First-principles data

With r2SCAN+rVV10, we obtain for La4SiAsTe2 (No. 10) a single-crystal elastic constant C46 of 20.4 GPa.
With DFT (r2SCAN), we obtain for Ca3Ni4Ge4 (I-43m) a single-crystal elastic constant C11 of 160 GPa, a single-crystal elastic constant C12 of 63.4 GPa and a single-crystal elastic constant C44 of 41.2 GPa.
With DFT (r2SCAN), we obtain for trimanganese silicide (Mn3Si) (No. 139) a single-crystal elastic constant C11 of 248 GPa, a single-crystal elastic constant C12 of 118 GPa, a single-crystal elastic constant C13 of 100 GPa, a single-crystal elastic constant C33 of 224 GPa, a single-crystal elastic constant C44 of 120 GPa and a single-crystal elastic constant C66 of 163 GPa.
With DFT (r2SCAN), we obtain for ScPt5Ge (No. 123) a single-crystal elastic constant C11 of 306 GPa, a single-crystal elastic constant C12 of 179 GPa, a single-crystal elastic constant C13 of 155 GPa, a single-crystal elastic constant C33 of 302 GPa, a single-crystal elastic constant C44 of 86.8 GPa and a single-crystal elastic constant C66 of 124 GPa.
With DFT (r2SCAN), we obtain for Sc5Si2Te2 (No. 64) a single-crystal elastic constant C11 of 136 GPa, a single-crystal elastic constant C12 of 43.7 GPa, a single-crystal elastic constant C13 of 44.4 GPa, a single-crystal elastic constant C22 of 160 GPa, a single-crystal elastic constant C23 of 26.2 GPa and a single-crystal elastic constant C33 of 158 GPa.
Calculations on BaZn3 (No. 59) with DFT (r2SCAN) yield a single-crystal elastic constant C44 of 14.6 GPa, a single-crystal elastic constant C55 of 12.7 GPa and a single-crystal elastic constant C66 of 25.7 GPa.
With DFT (r2SCAN), we obtain for LaPtCuIn5 (Imm2) a single-crystal elastic constant C44 of 29.9 GPa, a single-crystal elastic constant C55 of 29.5 GPa and a single-crystal elastic constant C66 of 38.9 GPa.
Calculations on SrMg4Au2 (P42/mnm) with DFT (r2SCAN) yield a single-crystal elastic constant C11 of 71.9 GPa, a single-crystal elastic constant C12 of 36.9 GPa, a single-crystal elastic constant C13 of 47.5 GPa, a single-crystal elastic constant C33 of 80.3 GPa, a single-crystal elastic constant C44 of 36.9 GPa and a single-crystal elastic constant C66 of 25.9 GPa.
Calculations on K2Ni3S4 (No. 70) with DFT (r2SCAN) yield a single-crystal elastic constant C44 of 10.7 GPa, a single-crystal elastic constant C55 of 7.5 GPa and a single-crystal elastic constant C66 of 15.9 GPa.
Calculations on MoPd5Ag2 (No. 139) with DFT (r2SCAN) yield a single-crystal elastic constant C11 of 234 GPa, a single-crystal elastic constant C12 of 136 GPa, a single-crystal elastic constant C13 of 136 GPa, a single-crystal elastic constant C33 of 214 GPa, a single-crystal elastic constant C44 of 74.5 GPa and a single-crystal elastic constant C66 of 94.4 GPa.
Calculations on CH5FO4PSc (No. 19) with r2SCAN+rVV10 yield a single-crystal elastic constant C11 of 74.4 GPa, a single-crystal elastic constant C12 of -1.3 GPa, a single-crystal elastic constant C13 of -16.1 GPa, a single-crystal elastic constant C22 of 61.1 GPa, a single-crystal elastic constant C23 of 31.6 GPa and a single-crystal elastic constant C33 of 56.9 GPa.
With r2SCAN+rVV10, we obtain for MgHg3Te4 (Pmn21) a single-crystal elastic constant C11 of 58.7 GPa, a single-crystal elastic constant C12 of 35.5 GPa, a single-crystal elastic constant C13 of 28.2 GPa, a single-crystal elastic constant C22 of 58.8 GPa, a single-crystal elastic constant C23 of 28.2 GPa and a single-crystal elastic constant C33 of 71.8 GPa.
Calculations on In3Ga5 (No. 123) with DFT (r2SCAN) (remark: elastically unstable) yield a single-crystal elastic constant C11 of 56.2 GPa, a single-crystal elastic constant C12 of 44.1 GPa, a single-crystal elastic constant C13 of 47.8 GPa, a single-crystal elastic constant C33 of 54.3 GPa, a single-crystal elastic constant C44 of 2.5 GPa and a single-crystal elastic constant C66 of -2.4 GPa.
With DFT (r2SCAN), we obtain for TaCr3Pt12 (No. 123) a single-crystal elastic constant C11 of 346 GPa, a single-crystal elastic constant C12 of 194 GPa, a single-crystal elastic constant C13 of 197 GPa, a single-crystal elastic constant C33 of 342 GPa, a single-crystal elastic constant C44 of 113 GPa and a single-crystal elastic constant C66 of 118 GPa.
With DFT (r2SCAN), we obtain for Ho2Ni2Pb (No. 65) a single-crystal elastic constant C11 of 104 GPa, a single-crystal elastic constant C12 of 70.3 GPa, a single-crystal elastic constant C13 of 83.3 GPa, a single-crystal elastic constant C22 of 139 GPa, a single-crystal elastic constant C23 of 51.9 GPa and a single-crystal elastic constant C33 of 109 GPa.
Calculations on Bi3NF6 (No. 57) with DFT (r2SCAN) yield a single-crystal elastic constant C11 of 111 GPa, a single-crystal elastic constant C12 of 50.4 GPa, a single-crystal elastic constant C13 of 43.0 GPa, a single-crystal elastic constant C22 of 110 GPa, a single-crystal elastic constant C23 of 40.2 GPa and a single-crystal elastic constant C33 of 97.7 GPa.